Simulation summary

[DFT-PBEsol] ordered RbLiCdSe₀.₅S₁.₅ [No. 5]: mean electronic relative permittivity = 4.780, long-wavelength refractive index (mean over directions) = 2.186
[r2SCAN+D3(BJ)] Mg3Cd3HfO8 [C2/m]: mean electronic relative permittivity = 3.936, long-wavelength refractive index (mean over directions) = 1.984
[DFT-PBEsol] SrTiP2O8 [C2/m]: mean electronic relative permittivity = 3.621, long-wavelength refractive index (mean over directions) = 1.903
[DFT-r2SCAN] pyrochlore lutetium titanate, at 1.5 GPa: mean electronic relative permittivity = 5.473, long-wavelength refractive index (mean over directions) = 2.339, birefringence (extraordinary less ordinary index) = 0.000
[DFT-r2SCAN] Cs₄RbAgO₂Te [No. 123]: mean electronic relative permittivity = 3.401, long-wavelength refractive index (mean over directions) = 1.844
[SG4] CsRb₂P [No. 225] (remark: doubtful): mean electronic relative permittivity = 7.384, long-wavelength refractive index (mean over directions) = 2.717
[DFT (LDA)] NaKPdC₂ [No. 156] (remark: doubtful): mean electronic relative permittivity = 6.585, long-wavelength refractive index (mean over directions) = 2.566
[DFT-PBEsol] Mg₂ZnBN₃ [No. 194] (remark: doubtful): mean electronic relative permittivity = 5.062, long-wavelength refractive index (mean over directions) = 2.250
[AK13] Al₂S₂Te [No. 109]: mean electronic relative permittivity = 4.402, long-wavelength refractive index (mean over directions) = 2.098, birefringence (extraordinary less ordinary index) = -0.052
[SOGGA11] Na₂PdO₃ [No. 12]: mean electronic relative permittivity = 5.380, long-wavelength refractive index (mean over directions) = 2.319
[DFT-PBEsol] CsKSeF₆ [No. 149]: mean electronic relative permittivity = 2.108, long-wavelength refractive index (mean over directions) = 1.452, birefringence (extraordinary less ordinary index) = -0.023, lowest optical phonon at the zone centre (negative if imaginary) = 10.32 cm⁻¹
[DFT-r2SCAN] Ac₂NTeI [No. 12]: mean electronic relative permittivity = 5.767, long-wavelength refractive index (mean over directions) = 2.401
[DFT-PBEsol] Sn₃Pb₅O₁₂ [No. 1] (remark: doubtful): mean electronic relative permittivity = 7.410, long-wavelength refractive index (mean over directions) = 2.722
[GAM] CsBe₄P₃ [No. 123] (remark: doubtful): mean electronic relative permittivity = 9.040, long-wavelength refractive index (mean over directions) = 3.007
[DFT-PBEsol] Ti₃Si₄C₇ [No. 160], +2% biaxial strain in the (10-10) plane, other dimensions held (remark: doubtful): mean electronic relative permittivity = 12.85, long-wavelength refractive index (mean over directions) = 3.584
[DFT-r2SCAN] RaPdO₃ [No. 186]: mean electronic relative permittivity = 5.239, long-wavelength refractive index (mean over directions) = 2.289